At the r2SCAN+U level, Ba2CaCr2O6 in I4/mmm, tetragonal shows an energy above hull of 39 meV/atom and a density of 5.50 g/cm³.
According to r2SCAN+rVV10, TeO2 in C2/c has an energy above hull of 11 meV/atom, a cohesive energy of 3.84 eV/atom, a density of 5.77 g/cm³ and a formation energy with spin-orbit coupling of -1.091 eV/atom. In experiments on TeO2 (P41212), the cohesive energy is 3.57 eV per atom (heats of formation) and the formation enthalpy is -77.3 kcal/mol (298 K). In experiments on TeO2 (α (paratellurite), P41212), the density is 6 g/cm³ (single crystal).
At the r2SCAN+rVV10 level, Rb4ZnSb2 in R-3m, rhombohedral shows an energy above hull of 8 meV/atom, a cohesive energy of 2.05 eV/atom, a density of 3.33 g/cm³ and a formation energy with spin-orbit coupling of -0.537 eV/atom.
According to r2SCAN+rVV10, RbAu4TlP2 in I-4, tetragonal has an energy above hull of 107 meV/atom, a cohesive energy of 3.35 eV/atom, a density of 8.30 g/cm³ and a formation energy with spin-orbit coupling of -0.142 eV/atom.
At the r²SCAN level, BaCdZn2F8 in P-1 shows an energy above hull of 83 meV/atom, a cohesive energy of 3.99 eV/atom and a density of 5.01 g/cm³.
At the r²SCAN level, Pb4Zn2Si3O11(SO4) in P21 shows an energy above hull of 0.0 meV/atom, a cohesive energy of 5.03 eV/atom, a density of 6.10 g/cm³ and a formation energy with spin-orbit coupling of -2.021 eV/atom. Experiment gives it a density of 6.07 g/cm³ (queitite, calculated from X-ray cell).
According to r2SCAN+rVV10, C13H12ClNO in P-1, triclinic has an energy above hull of 221 meV/atom, a cohesive energy of 5.01 eV/atom and a density of 1.43 g/cm³.
According to r2SCAN+U, Li2BaMnV2O8 in P-3, trigonal has an energy above hull of 0.0 meV/atom and a density of 4.15 g/cm³.
According to r2SCAN+rVV10, InSeF in C2/m, monoclinic has an energy above hull of 38 meV/atom, a cohesive energy of 3.68 eV/atom and a density of 5.58 g/cm³.
According to r2SCAN+rVV10, Tl3PrDy2Te6 in C2/m, monoclinic (remark: 4f levels left out) has an energy above hull of 3 meV/atom, a density of 7.35 g/cm³ and a formation energy with spin-orbit coupling of -1.201 eV/atom.
According to r2SCAN+rVV10, K4NpPu3S8 in R-3m, rhombohedral has an energy above hull of 0.0 meV/atom, a cohesive energy of 4.74 eV/atom, a density of 5.34 g/cm³ and a formation energy with spin-orbit coupling of -1.928 eV/atom.
According to r2SCAN+rVV10, TlCuIrBr6 in C2, monoclinic has an energy above hull of 59 meV/atom, a cohesive energy of 3.02 eV/atom, a density of 5.87 g/cm³ and a formation energy with spin-orbit coupling of -0.448 eV/atom.
At the r2SCAN+rVV10 level, Cs2CdSnBr6 in Fm-3m, cubic shows an energy above hull of 11 meV/atom, a cohesive energy of 2.94 eV/atom, a density of 4.53 g/cm³ and a formation energy with spin-orbit coupling of -1.410 eV/atom.
At the r2SCAN+rVV10 level, Zn2SnSe4 in I-4 shows an energy above hull of 27 meV/atom, a cohesive energy of 3.16 eV/atom, a density of 5.35 g/cm³ and a formation energy with spin-orbit coupling of -0.634 eV/atom.
At the r²SCAN level, Cs2RbNdF6 in P21/c, monoclinic (remark: 4f levels left out) shows an energy above hull of 24 meV/atom and a density of 4.31 g/cm³.
According to r2SCAN+U, Ag5CoF8 in I-4 has an energy above hull of 40 meV/atom and a density of 6.82 g/cm³.
According to r²SCAN, Rb6RuF12 in R-3 has an energy above hull of 70 meV/atom, a cohesive energy of 3.59 eV/atom and a density of 3.03 g/cm³.
According to r2SCAN+U, Ba4FeTa10O30 in Imm2, orthorhombic has an energy above hull of 12 meV/atom, a density of 7.93 g/cm³ and a formation energy with spin-orbit coupling of -3.263 eV/atom.
At the r²SCAN level, BaCa(BO3)F in Cm shows an energy above hull of 7 meV/atom, a cohesive energy of 6.16 eV/atom and a density of 4.13 g/cm³.
According to r2SCAN+rVV10, HgCd4Te5 in R3m, rhombohedral has an energy above hull of 2 meV/atom, a cohesive energy of 2.30 eV/atom, a density of 6.18 g/cm³ and a formation energy with spin-orbit coupling of -0.441 eV/atom.
At the r²SCAN level, NaBe2GaF8 in C2/m, monoclinic shows an energy above hull of 39 meV/atom, a cohesive energy of 4.75 eV/atom and a density of 3.10 g/cm³.
According to r²SCAN, BiGaIr2S6 in P21/m, monoclinic has an energy above hull of 28 meV/atom, a cohesive energy of 4.28 eV/atom, a density of 7.04 g/cm³ and a formation energy with spin-orbit coupling of -0.545 eV/atom.
According to r2SCAN+rVV10, LaSmNBr3 in C2/m, monoclinic (remark: 4f levels left out) has an energy above hull of 29 meV/atom and a density of 5.42 g/cm³.
According to r2SCAN+rVV10, RaGdAgSe3 in Cmcm, orthorhombic has an energy above hull of 0.0 meV/atom, a cohesive energy of 4.65 eV/atom, a density of 7.22 g/cm³ and a formation energy with spin-orbit coupling of -1.771 eV/atom.
According to r2SCAN+rVV10, RbAuPaTe3 in Cmcm, orthorhombic has an energy above hull of 0.0 meV/atom, a cohesive energy of 4.14 eV/atom, a density of 7.35 g/cm³ and a formation energy with spin-orbit coupling of -0.961 eV/atom.
According to r²SCAN, Cs2Li2GeO4 in P-1, triclinic has an energy above hull of 0.0 meV/atom, a cohesive energy of 4.17 eV/atom and a density of 4.59 g/cm³.
According to r2SCAN+U, Ca2V(PO4)(P2O7) in P21/c, monoclinic has an energy above hull of 0.0 meV/atom and a density of 3.32 g/cm³.
According to r2SCAN+rVV10, CsAgSnCl6 in P312, trigonal has an energy above hull of 63 meV/atom, a cohesive energy of 3.07 eV/atom, a density of 3.16 g/cm³ and a formation energy with spin-orbit coupling of -1.367 eV/atom.
According to r2SCAN+U, Fr2MoF6 in I4/mmm, tetragonal has an energy above hull of 0.0 meV/atom, a density of 5.39 g/cm³ and a formation energy with spin-orbit coupling of -2.962 eV/atom.
According to r2SCAN+rVV10, LiAu3ZrTe4 in P-43m, cubic has an energy above hull of 55 meV/atom, a cohesive energy of 3.75 eV/atom, a density of 7.77 g/cm³ and a formation energy with spin-orbit coupling of -0.513 eV/atom.
At the r2SCAN+rVV10 level, PmH2Br in P-3m1, trigonal (remark: 4f levels left out) shows an energy above hull of 0.0 meV/atom and a density of 5.54 g/cm³.
At the r2SCAN+rVV10 level, Sr2SiSe4 in Pnma, orthorhombic shows an energy above hull of 40 meV/atom, a cohesive energy of 4.37 eV/atom and a density of 3.93 g/cm³.